{"compound": "orthorhombic MnTe (manganese telluride)", "space_group": "Cmc2_1", "method": "r2SCAN", "total spin moment [μB per formula unit]": 0.00}
{"compound": "orthorhombic Fe2TiO5 (ferric titanate)", "space_group": "Cmc2_1", "method": "r2SCAN+U", "total spin moment [μB per formula unit]": 0.00}
{"compound": "rhombohedral InGaCuO4", "space_group": "R3m", "method": "LDA", "total spin moment [μB per formula unit]": 1.02}
{"compound": "TiPdAl", "space_group": "P63/mmc", "method": "r2SCAN+rVV10", "total spin moment [μB per formula unit]": 0.00}
{"compound": "RbSn3As3", "space_group": "Pnma", "method": "r2SCAN+rVV10", "total spin moment [μB per formula unit]": 0.00}
{"compound": "RbCuPu2Se4", "space_group": "Cmcm", "method": "r2SCAN+rVV10", "total spin moment [μB per formula unit]": 0.00}
{"compound": "rhombohedral Na3ScO2(N3)2", "space_group": "R-3m", "method": "r2SCAN", "total spin moment [μB per formula unit]": 0.00}
{"compound": "LaPdCd", "space_group": "P-62m", "method": "r2SCAN", "total spin moment [μB per formula unit]": 0.00}
{"compound": "CaLa2Co6", "space_group": "I41/amd", "method": "PBE", "total spin moment [μB per formula unit]": 5.38}
{"compound": "rhombohedral Hg3ZrTe2Br6", "space_group": "R-3m", "method": "r2SCAN+rVV10", "total spin moment [μB per formula unit]": 0.00}
{"compound": "tetragonal TiAu2", "space_group": "I4/mmm", "method": "PBE", "total spin moment [μB per formula unit]": 0.33}
{"compound": "tetragonal Na2InSb", "space_group": "I4/mmm", "method": "r2SCAN", "total spin moment [μB per formula unit]": 0.00}
{"compound": "Bi2Cu2Se5", "space_group": "P63/mmc", "method": "r2SCAN+rVV10", "total spin moment [μB per formula unit]": 0.00}
{"compound": "BaSrZrNbO6", "space_group": "F-43m", "method": "r2SCAN", "total spin moment [μB per formula unit]": 0.00}
{"compound": "tetragonal Nb3MnFe2", "space_group": "P4/mmm", "method": "mTASK", "remark": "another spin order may be lower", "total spin moment [μB per formula unit]": 3.60}
{"compound": "hexagonal Cr2CAs", "space_group": "P6_3/mmc", "method": "r2SCAN", "total spin moment [μB per formula unit]": 0.00}
{"compound": "triclinic Co4Pt6Ni2CuAu3", "space_group": "P1", "method": "PBEsol", "remark": "another spin order may be lower", "total spin moment [μB per formula unit]": 10.05}
{"compound": "tetragonal NaRu2P2", "space_group": "I4/mmm", "method": "r2SCAN+rVV10", "total spin moment [μB per formula unit]": 0.00}
{"compound": "berlinite (AlPO4)", "space_group": "P3121", "method": "r2SCAN", "total spin moment [μB per formula unit]": 0.00}
{"compound": "orthorhombic Nd3Ni4Si4", "space_group": "Immm", "method": "r2SCAN", "remark": "4f moments left out", "total spin moment [μB per formula unit]": 0.00}
{"compound": "tetragonal K2Cu2ZrTe4", "space_group": "P4_2/nnm", "method": "r2SCAN", "total spin moment [μB per formula unit]": 0.00}
{"compound": "Bi2WO6", "space_group": "Fmm2", "method": "HSE06", "total spin moment [μB per formula unit]": 0.00}
{"compound": "Sc4Mn4Si7", "space_group": "I4/mmm", "method": "r2SCAN", "total spin moment [μB per formula unit]": 0.00}
{"compound": "Pr2BiO2", "space_group": "I4/mmm", "method": "BEEF-vdW", "remark": "other calculations of this phase find no net moment", "total spin moment [μB per formula unit]": 3.99}